Calculated properties

Ca4CeN4 (C2/m)
functional: r2SCAN meta-GGA
isochoric molar heat capacity at 50 K: 27.9 J/(mol K)
isochoric molar heat capacity at 100 K: 90.9 J/(mol K)
isochoric molar heat capacity at 200 K: 165.6 J/(mol K)
isochoric molar heat capacity at 298 K: 193.5 J/(mol K)
isochoric molar heat capacity at 600 K: 216.0 J/(mol K)
isochoric molar heat capacity at 1000 K: 221.4 J/(mol K)

AlIrTiZn (F-43m)
functional: r2SCAN meta-GGA
isochoric molar heat capacity at 50 K: 25.2 J/(mol K)
isochoric molar heat capacity at 100 K: 54.0 J/(mol K)
isochoric molar heat capacity at 200 K: 82.0 J/(mol K)
isochoric molar heat capacity at 298 K: 90.8 J/(mol K)
isochoric molar heat capacity at 600 K: 97.6 J/(mol K)
isochoric molar heat capacity at 1000 K: 98.8 J/(mol K)

InO<sub>6</sub>Sr<sub>2</sub>W (P2<sub>1</sub>/c)
functional: r2SCAN+U
isochoric molar heat capacity at 50 K: 41 J/(mol K)
isochoric molar heat capacity at 100 K: 101 J/(mol K)
isochoric molar heat capacity at 200 K: 171 J/(mol K)
isochoric molar heat capacity at 298 K: 203 J/(mol K)
isochoric molar heat capacity at 600 K: 235 J/(mol K)
isochoric molar heat capacity at 1000 K: 244 J/(mol K)

Se<sub>2</sub>TeZn<sub>3</sub> (Cc)
functional: r2SCAN+rVV10
isochoric molar heat capacity at 50 K: 53.4 J/(mol K)
isochoric molar heat capacity at 100 K: 102.6 J/(mol K)
isochoric molar heat capacity at 200 K: 134.4 J/(mol K)
isochoric molar heat capacity at 298 K: 142.8 J/(mol K)
isochoric molar heat capacity at 600 K: 147.6 J/(mol K)
isochoric molar heat capacity at 1000 K: 148.8 J/(mol K)

RuSeTe (P2<sub>1</sub>3)
functional: r2SCAN meta-GGA
isochoric molar heat capacity at 50 K: 14.7 J/(mol K)
isochoric molar heat capacity at 100 K: 43.5 J/(mol K)
isochoric molar heat capacity at 200 K: 64.5 J/(mol K)
isochoric molar heat capacity at 298 K: 69.9 J/(mol K)
isochoric molar heat capacity at 600 K: 73.5 J/(mol K)
isochoric molar heat capacity at 1000 K: 74.4 J/(mol K)

Ba<sub>3</sub>CoO<sub>9</sub>Sb<sub>2</sub> (P6<sub>3</sub>/mmc)
functional: r2SCAN+U
isochoric molar heat capacity at 50 K: 74 J/(mol K)
isochoric molar heat capacity at 100 K: 160 J/(mol K)
isochoric molar heat capacity at 200 K: 258 J/(mol K)
isochoric molar heat capacity at 298 K: 304 J/(mol K)
isochoric molar heat capacity at 600 K: 352 J/(mol K)
isochoric molar heat capacity at 1000 K: 366 J/(mol K)

monoclinic CsHO<sub>4</sub>S
functional: r2SCAN meta-GGA
isochoric molar heat capacity at 50 K: 46.9 J/(mol K)
isochoric molar heat capacity at 100 K: 66.5 J/(mol K)
isochoric molar heat capacity at 200 K: 88.2 J/(mol K)
isochoric molar heat capacity at 298 K: 106.4 J/(mol K)
isochoric molar heat capacity at 600 K: 140.7 J/(mol K)
isochoric molar heat capacity at 1000 K: 157.5 J/(mol K)

Ce2Ac2O7 (Fd-3m)
functional: r2SCAN meta-GGA
isochoric molar heat capacity at 50 K: 54 J/(mol K)
isochoric molar heat capacity at 100 K: 122 J/(mol K)
isochoric molar heat capacity at 200 K: 202 J/(mol K)
isochoric molar heat capacity at 298 K: 235 J/(mol K)
isochoric molar heat capacity at 600 K: 263 J/(mol K)
isochoric molar heat capacity at 1000 K: 271 J/(mol K)

AuS<sub>3</sub>ScSn (Cmcm)
functional: r2SCAN meta-GGA
isochoric molar heat capacity at 50 K: 49.8 J/(mol K)
isochoric molar heat capacity at 100 K: 90.6 J/(mol K)
isochoric molar heat capacity at 200 K: 127.2 J/(mol K)
isochoric molar heat capacity at 298 K: 138.6 J/(mol K)
isochoric molar heat capacity at 600 K: 147.0 J/(mol K)
isochoric molar heat capacity at 1000 K: 148.8 J/(mol K)

YCl3 (C2/m)
functional: r2SCAN+rVV10
isochoric molar heat capacity at 50 K: 35.6 J/(mol K)
isochoric molar heat capacity at 100 K: 64.0 J/(mol K)
isochoric molar heat capacity at 200 K: 87.2 J/(mol K)
isochoric molar heat capacity at 298 K: 93.6 J/(mol K)
isochoric molar heat capacity at 600 K: 98.0 J/(mol K)
isochoric molar heat capacity at 1000 K: 99.2 J/(mol K)
experiment: heat capacity 92 J/(mol K) (298 K)

B<sub>2</sub>O<sub>4</sub>Sr (P2<sub>1</sub>/c)
functional: r2SCAN meta-GGA
isochoric molar heat capacity at 50 K: 11.9 J/(mol K)
isochoric molar heat capacity at 100 K: 32.9 J/(mol K)
isochoric molar heat capacity at 200 K: 68.6 J/(mol K)
isochoric molar heat capacity at 298 K: 97.3 J/(mol K)
isochoric molar heat capacity at 600 K: 144.2 J/(mol K)
isochoric molar heat capacity at 1000 K: 162.4 J/(mol K)

GeO<sub>5</sub>SrTi (P2<sub>1</sub>/c)
functional: r2SCAN meta-GGA
isochoric molar heat capacity at 50 K: 21.6 J/(mol K)
isochoric molar heat capacity at 100 K: 61.6 J/(mol K)
isochoric molar heat capacity at 200 K: 119.2 J/(mol K)
isochoric molar heat capacity at 298 K: 150.4 J/(mol K)
isochoric molar heat capacity at 600 K: 183.2 J/(mol K)
isochoric molar heat capacity at 1000 K: 193.6 J/(mol K)